1. FrEuMnSe3 (Cmcm): r2SCAN+rVV10 average partial charge on francium by Bader partitioning 0.81 e, average partial charge on europium by Bader partitioning 1.62 e, average partial charge on manganese by Bader partitioning 1.06 e, average partial charge on selenium by Bader partitioning -1.17 e
2. RhIrIn2 (No. 225): r2SCAN meta-GGA average partial charge on rhodium by Bader partitioning -0.57 e, average partial charge on iridium by Bader partitioning -1.06 e, average partial charge on indium by Bader partitioning 0.82 e
3. KCeNiS3 (No. 63): r2SCAN meta-GGA average partial charge on potassium by Bader partitioning 0.84 e, average partial charge on cerium by Bader partitioning 1.91 e, average partial charge on nickel by Bader partitioning 0.54 e, average partial charge on sulfur by Bader partitioning -1.09 e
4. RbPt3 (Pmmn): r2SCAN meta-GGA average partial charge on rubidium by Bader partitioning 0.81 e, average partial charge on platinum by Bader partitioning -0.27 e